DFT results

crystal & symmetry & case & theory & result \\
\hline
Sc6Mg2N & Fm-3m & (110) surface, ending in 2 Sc over Sc2Mg2N & DFT (r2SCAN) & outward relaxation of surface Sc atoms relative to the slab center -0.05 Å \\
La2O6W & Pmn21, No. 31 & (110)-oriented surface, O-terminated, with 2 O, a half layer of W, La2O, 2 O, O and LaO2 beneath & DFT (r2SCAN) & outward relaxation of surface O atoms relative to the slab center 0.07 Å \\